monoclinic C8H14K2O12 in P21/c, No. 14; r2SCAN+rVV10; electric field gradient V_zz at K -1.52 ×10²¹ V/m²; K quadrupolar asymmetry parameter η_Q 0.35; modulus of the potassium nuclear quadrupole coupling e²Qq/h 2.21 MHz; maximum potassium nuclear quadrupole resonance (NQR) frequency 1.13 MHz
tetragonal CuMgRhF6 in P42nm, No. 102; r²SCAN; electric field gradient V_zz at Cu -2.02 ×10²¹ V/m²; Cu quadrupolar asymmetry parameter η_Q 0.74; modulus of the copper nuclear quadrupole coupling e²Qq/h 10.8 MHz; maximum copper nuclear quadrupole resonance (NQR) frequency 5.85 MHz; electric field gradient V_zz at Mg 0.72 ×10²¹ V/m²; Mg quadrupolar asymmetry parameter η_Q 0.36
cubic LiIrCdH6 in F-43m, No. 216; r²SCAN; electric field gradient V_zz at Li 0.00 ×10²¹ V/m²; electric field gradient V_zz at Ir 0.00 ×10²¹ V/m²; electric field gradient V_zz at Cd 0.00 ×10²¹ V/m²; electric field gradient V_zz at H 1.23 ×10²¹ V/m²; H quadrupolar asymmetry parameter η_Q 0.09; modulus of the hydrogen nuclear quadrupole coupling e²Qq/h 0.085 MHz
monoclinic Pd2CuAg2 in C2/c, No. 15; r²SCAN; electric field gradient V_zz at Pd -1.71 ×10²¹ V/m²; Pd quadrupolar asymmetry parameter η_Q 0.99; modulus of the palladium nuclear quadrupole coupling e²Qq/h 27.3 MHz; maximum palladium nuclear quadrupole resonance (NQR) frequency 7.22 MHz; electric field gradient V_zz at Cu -1.21 ×10²¹ V/m²; Cu quadrupolar asymmetry parameter η_Q 0.51
orthorhombic MnAl2AsO8 in Cmmm, No. 65; r2SCAN+U; electric field gradient V_zz at Mn 4.83 ×10²¹ V/m²; Mn quadrupolar asymmetry parameter η_Q 0.87; modulus of the manganese nuclear quadrupole coupling e²Qq/h 38.5 MHz; maximum manganese nuclear quadrupole resonance (NQR) frequency 10.4 MHz; electric field gradient V_zz at Al 1.56 ×10²¹ V/m²; Al quadrupolar asymmetry parameter η_Q 0.50
CaCoP4O12 in C2/c; r2SCAN+U; electric field gradient V_zz at Ca -1.65 ×10²¹ V/m²; Ca quadrupolar asymmetry parameter η_Q 0.91; modulus of the calcium nuclear quadrupole coupling e²Qq/h 1.63 MHz; maximum calcium nuclear quadrupole resonance (NQR) frequency 0.318 MHz; electric field gradient V_zz at Co 9.17 ×10²¹ V/m²; Co quadrupolar asymmetry parameter η_Q 0.72
orthorhombic Cs2RbAgBr5 in Cmc21, No. 36; r2SCAN+rVV10; electric field gradient V_zz at Rb -4.46 ×10²¹ V/m²; Rb quadrupolar asymmetry parameter η_Q 0.94; modulus of the rubidium nuclear quadrupole coupling e²Qq/h 14.4 MHz; maximum rubidium nuclear quadrupole resonance (NQR) frequency 8.18 MHz; electric field gradient V_zz at Ag 8.37 ×10²¹ V/m²; Ag quadrupolar asymmetry parameter η_Q 0.64
orthorhombic AgInTeSe in I212121, No. 24; r2SCAN+rVV10; electric field gradient V_zz at Ag -2.29 ×10²¹ V/m²; Ag quadrupolar asymmetry parameter η_Q 0.56; electric field gradient V_zz at In -1.26 ×10²¹ V/m²; In quadrupolar asymmetry parameter η_Q 0.87; modulus of the indium nuclear quadrupole coupling e²Qq/h 23.5 MHz; maximum indium nuclear quadrupole resonance (NQR) frequency 3.67 MHz
monoclinic BaCeBr6 in Cc, No. 9; r2SCAN+rVV10; electric field gradient V_zz at Ba 4.13 ×10²¹ V/m²; Ba quadrupolar asymmetry parameter η_Q 0.24; modulus of the barium nuclear quadrupole coupling e²Qq/h 23.6 MHz; maximum barium nuclear quadrupole resonance (NQR) frequency 11.9 MHz; electric field gradient V_zz at Ce 6.37 ×10²¹ V/m²; Ce quadrupolar asymmetry parameter η_Q 0.56
Hf3Zr4TiN8 in R-3m; r²SCAN; electric field gradient V_zz at Hf 1.96 ×10²¹ V/m²; Hf quadrupolar asymmetry parameter η_Q 0.33; modulus of the hafnium nuclear quadrupole coupling e²Qq/h 159 MHz; maximum hafnium nuclear quadrupole resonance (NQR) frequency 33.8 MHz; electric field gradient V_zz at Ti 0.09 ×10²¹ V/m²; Ti quadrupolar asymmetry parameter η_Q 0.00
tetragonal CuFeRhS4 in P4122, No. 91; r²SCAN; electric field gradient V_zz at Cu -0.68 ×10²¹ V/m²; Cu quadrupolar asymmetry parameter η_Q 0.67; modulus of the copper nuclear quadrupole coupling e²Qq/h 3.61 MHz; maximum copper nuclear quadrupole resonance (NQR) frequency 1.93 MHz; electric field gradient V_zz at Fe -13.3 ×10²¹ V/m²; Fe quadrupolar asymmetry parameter η_Q 0.01
rhombohedral CsAtF2 in R-3m, No. 166; r²SCAN; electric field gradient V_zz at Cs 11.0 ×10²¹ V/m²; Cs quadrupolar asymmetry parameter η_Q 0.00; modulus of the cesium nuclear quadrupole coupling e²Qq/h 0.913 MHz; maximum cesium nuclear quadrupole resonance (NQR) frequency 0.196 MHz; electric field gradient V_zz at At 455 ×10²¹ V/m²; At quadrupolar asymmetry parameter η_Q 0.00
triclinic C12H18Cl2N2O2 in P-1, No. 2; r2SCAN+rVV10; electric field gradient V_zz at O -14.0 ×10²¹ V/m²; O quadrupolar asymmetry parameter η_Q 0.83; modulus of the oxygen nuclear quadrupole coupling e²Qq/h 8.64 MHz; maximum oxygen nuclear quadrupole resonance (NQR) frequency 2.35 MHz; electric field gradient V_zz at N -2.16 ×10²¹ V/m²; N quadrupolar asymmetry parameter η_Q 0.21
monoclinic La3CuIn3 in C2/m, No. 12; r²SCAN; electric field gradient V_zz at Cu 2.79 ×10²¹ V/m²; Cu quadrupolar asymmetry parameter η_Q 0.20; modulus of the copper nuclear quadrupole coupling e²Qq/h 14.8 MHz; maximum copper nuclear quadrupole resonance (NQR) frequency 7.46 MHz
orthorhombic LaRuC2 in Amm2, No. 38; r²SCAN; electric field gradient V_zz at La -8.49 ×10²¹ V/m²; La quadrupolar asymmetry parameter η_Q 0.20; modulus of the lanthanum nuclear quadrupole coupling e²Qq/h 42.3 MHz; maximum lanthanum nuclear quadrupole resonance (NQR) frequency 9.02 MHz; electric field gradient V_zz at Ru 13.6 ×10²¹ V/m²; Ru quadrupolar asymmetry parameter η_Q 0.87
orthorhombic Mg2Ni2In in Immm, No. 71; r²SCAN; electric field gradient V_zz at Mg 0.88 ×10²¹ V/m²; Mg quadrupolar asymmetry parameter η_Q 0.99; modulus of the magnesium nuclear quadrupole coupling e²Qq/h 4.23 MHz; maximum magnesium nuclear quadrupole resonance (NQR) frequency 1.12 MHz; electric field gradient V_zz at Ni -1.20 ×10²¹ V/m²; Ni quadrupolar asymmetry parameter η_Q 0.32